Computed values

compound & symmetry & method & result \\
\hline
Hf$_{2}$TiPt$_{2}$NiAl$_{3}$ & Amm2 & PBEsol & volume of the unit cell 288.6 Å³; number of formula units Z 2; volume per atom 16.03 Å³ \\
SmNiSb$_{2}$ & P4/nmm & r2SCAN & unit cell volume (8 atoms) 184.1 Å³ \\
K$_{3}$Na$_{2}$Co$_{2}$F$_{12}$ & Cm & r2SCAN+U & conventional cell volume 546.4 Å³; number of formula units Z 2 \\
VCoSi$_{4}$ & R-3m & PBEsol & cell volume (hexagonal axes) 245.8 Å³; number of formula units Z 3 \\
YIn$_{3}$Se$_{6}$ & R3 & r2SCAN & volume of the unit cell (hexagonal axes) 800.1 Å³; number of formula units Z 3 \\
Ga$_{3}$PAs$_{2}$ & Cmc2$_{1}$ & MACE-MPA-0+D3(BJ) (machine-learned potential) & unit cell volume 529.2 Å³; number of atoms in the cell 24 \\
inverse spinel magnesium orthostannate & Imma & PET-OMat-S (machine-learned potential) & conventional cell volume 335.5 Å³; number of atoms in the cell 28; volume per atom 11.98 Å³ \\
Hf$_{2}$Ta$_{3}$Si$_{4}$ & Pnma & r2SCAN & volume of the conventional unit cell (Z = 4) 585.0 Å³ \\